Simulation summary

Compound & Symmetry & Functional & Result \\
\hline
Ni3 P2 Y1 & No. 12 & r²SCAN & C44 106 GPa; C55 84.8 GPa; C66 81.5 GPa; C15 11.2 GPa; C25 -2.7 GPa; C35 -12.7 GPa \\
La1 N3 V1 & No. 1 & r²SCAN & C45 -8.0 GPa; C46 2.0 GPa; C56 15.4 GPa \\
indium(III) selenide & No. 12 & r2SCAN+rVV10 & C46 1.3 GPa \\
Ba2 F8 Sr1 & No. 12 & r²SCAN & C44 35.3 GPa; C55 29.6 GPa; C66 20.3 GPa; C15 2.8 GPa; C25 -9.2 GPa; C35 11.3 GPa \\
MgPd2Cu & Fm-3m & r²SCAN & C11 173 GPa; C12 119 GPa; C44 84.4 GPa \\
Al1 Co1 Sc4 & No. 216 & r²SCAN & C11 120 GPa; C12 55.7 GPa; C44 30.4 GPa \\
MgCd3Te4 & I-42m & r2SCAN+rVV10 and r2SCAN & C11 52.1 GPa; C12 36.5 GPa; C13 36.4 GPa; C33 52.1 GPa; C44 19.0 GPa; C66 19.1 GPa \\
zinc silicate & No. 61 & r²SCAN & C11 224 GPa; C12 83.5 GPa; C13 90.7 GPa; C22 216 GPa; C23 86.0 GPa; C33 147 GPa \\
Cu5 F14 Sr2 & No. 15 & r²SCAN & C46 4.5 GPa \\
Rh1 Ti1 Zn1 & No. 63 & r²SCAN & C11 286 GPa; C12 129 GPa; C13 132 GPa; C22 206 GPa; C23 127 GPa; C33 260 GPa \\
Ir1 Pd1 Zn1 Zr1 & No. 119 & r²SCAN & C11 233 GPa; C12 157 GPa; C13 164 GPa; C33 262 GPa; C44 86.6 GPa; C66 111 GPa \\
B5 Ca2 & No. 15 & r²SCAN & C11 180 GPa; C12 8.6 GPa; C13 61.8 GPa; C22 256 GPa; C23 39.0 GPa; C33 228 GPa \\
Bi1 Ca1 O6 Rh1 & No. 163 & r²SCAN & C11 214 GPa; C12 116 GPa; C13 64.8 GPa; C33 92.3 GPa; C44 46.2 GPa; C15 12.2 GPa \\
C$_{34}$H$_{30}$N$_{2}$NiO$_{12}$ & No. 2 & r2SCAN+rVV10 & C45 -6.9 GPa; C46 1.6 GPa; C56 -2.8 GPa \\
Ba3HfF10 & Cmcm & r²SCAN & C44 29.0 GPa; C55 26.0 GPa; C66 30.0 GPa \\
CaMo2O5(SeO3)2 & P-1 & r2SCAN+rVV10 & C44 25.8 GPa; C55 43.6 GPa; C66 31.6 GPa; C14 14.5 GPa; C15 -20.9 GPa; C16 -15.1 GPa \\
Ba3 Ni2 Zn4 & No. 12 & r²SCAN & C11 45.1 GPa; C12 23.8 GPa; C13 31.1 GPa; C22 55.4 GPa; C23 32.2 GPa; C33 57.7 GPa \\
Li1 Mo3 O16 P3 & No. 2 & r2SCAN+U & C44 25.4 GPa; C55 29.1 GPa; C66 25.4 GPa; C14 -0.1 GPa; C15 2.6 GPa; C16 3.3 GPa \\
trinickel phosphide & No. 86 & r²SCAN & C16 -0.3 GPa \\
Ca1 N2 O1 W1 & No. 1 & r²SCAN & C44 81.1 GPa; C55 76.7 GPa; C66 99.3 GPa; C14 -6.7 GPa; C15 -19.8 GPa; C16 -5.0 GPa \\
Al8 Ca3 Mg1 & No. 160 & r²SCAN & C11 112 GPa; C12 37.8 GPa; C13 35.6 GPa; C33 117 GPa; C44 35.3 GPa; C14 2.9 GPa \\
Ag1 Ba1 Bi1 Te3 & No. 11 & r2SCAN+rVV10 & C46 -1.0 GPa \\
Ba1 Rb1 S4 Ta1 & No. 62 & r2SCAN+rVV10 & C11 62.1 GPa; C12 18.6 GPa; C13 19.8 GPa; C22 49.6 GPa; C23 14.4 GPa; C33 53.8 GPa \\
Cr1 Fe3 Ni2 O24 P6 & No. 146 & r2SCAN+U & C15 -0.4 GPa \\